At the r²SCAN level, Mg3Ag3Au2 (Pmmm) shows a mean Bader atomic volume of magnesium of 5.9 Å³, a mean Bader atomic volume of silver of 22.1 Å³ and a mean Bader atomic volume of gold of 28.2 Å³. According to PET-MAD-S 1.6 (machine-learned potential), chalcopyrite MgSiP₂ has a ΔH_f of -0.53 eV atom⁻¹. At the r²SCAN level, Hf₄Ni₃Rh (#25) (remark: metallic, and in good metals electrons carry most of the heat) shows a bulk modulus divided by modulus of rigidity of 5.02, a longitudinal acoustic velocity of 4.09 km s⁻¹, a transverse speed of sound of 1.62 km s⁻¹, a Debye velocity of 1.84 km s⁻¹, a Debye temperature of 215 K and a κ_ph,min of 0.63 W/mK. According to r²SCAN, Ag₂CdO₄ (#141) (T = 600 K) has a phonon thermal conductivity along the a axis of 8.5 W/mK, a b-axis lattice thermal conductivity of 8.5 W/mK and a κ_L,c of 1.2 W/mK. According to r2SCAN+U, MoP2O7 (C2) has an energy above hull (E_hull) of 20 meV per atom and a mass density of 3.71 g/cm3. According to r²SCAN, Hf2ZrPt (P4/mmm) has an electric field gradient asymmetry η at the hafnium nucleus of 0.00, a zirconium electric field gradient (V_zz) of 5.52 ×10²¹ V/m² and an electric field gradient asymmetry η at the zirconium nucleus of 0.00. According to r²SCAN, Pt₈Al₂Si (#12) has a g(E_F) of 0.37 per eV per atom. At the r²SCAN level, EuCdPb (#186) shows a g(E_F) of 0.13 per eV per atom.